Task: estimate the DFT-r2SCAN result for Fe3B2 (iron boride) (space group P4/mbm, tetragonal).
Answer: Fe root mean square displacement (1D RMSD) at 0 K 0.036 angstrom and B root mean square displacement (1D RMSD) at 0 K 0.056 angstrom

Q: What does DFT-r2SCAN give for CaZr(AsO4)2 (space group I-4m2)?
A: The Ca root mean square displacement (1D RMSD) at 0 K is 0.043 angstrom, the Zr root mean square displacement (1D RMSD) at 0 K is 0.033 angstrom, the As root mean square displacement (1D RMSD) at 0 K is 0.033 angstrom and the O root mean square displacement (1D RMSD) at 0 K is 0.058 angstrom.

Task: estimate the DFT-r2SCAN result for MgZn2S3 (magnesium zinc sulfide) (space group Cmc2_1, orthorhombic).
Answer: Mg root mean square displacement (1D RMSD) at 0 K 0.059 angstrom, Zn root mean square displacement (1D RMSD) at 0 K 0.048 angstrom and S root mean square displacement (1D RMSD) at 0 K 0.051 angstrom

Q: What does DFT-r2SCAN give for Ba3MgNb2O9 (barium magnesium niobium oxide) (space group P-3m1, trigonal)?
A: The Ba root mean square displacement (1D RMSD) at 0 K is 0.035 angstrom, the Mg root mean square displacement (1D RMSD) at 0 K is 0.050 angstrom, the Nb root mean square displacement (1D RMSD) at 0 K is 0.031 angstrom and the O root mean square displacement (1D RMSD) at 0 K is 0.058 angstrom.

Q: What does r2SCAN+U give for A-phase VO2 (space group P4/ncc, tetragonal)?
A: The V root mean square displacement (1D RMSD) at 0 K is 0.037 angstrom and the O root mean square displacement (1D RMSD) at 0 K is 0.057 angstrom.

Q: What does DFT-r2SCAN give for Mn2TiS4 (manganese titanium sulfide) (space group C2/m, monoclinic)?
A: The Mn root mean square displacement (1D RMSD) at 0 K is 0.050 angstrom, the Ti root mean square displacement (1D RMSD) at 0 K is 0.048 angstrom and the S root mean square displacement (1D RMSD) at 0 K is 0.051 angstrom.

Q: What does DFT-r2SCAN give for NdZnSbO (space group P4/nmm)?
A: The Nd root mean square displacement (1D RMSD) at 0 K is 0.034 angstrom, the Zn root mean square displacement (1D RMSD) at 0 K is 0.052 angstrom, the Sb root mean square displacement (1D RMSD) at 0 K is 0.041 angstrom and the O root mean square displacement (1D RMSD) at 0 K is 0.056 angstrom.

Task: estimate the DFT-r2SCAN result for Bi2TeO6 (space group P2_1/c, monoclinic).
Answer: Bi root mean square displacement (1D RMSD) at 0 K 0.034 angstrom, Te root mean square displacement (1D RMSD) at 0 K 0.032 angstrom and O root mean square displacement (1D RMSD) at 0 K 0.059 angstrom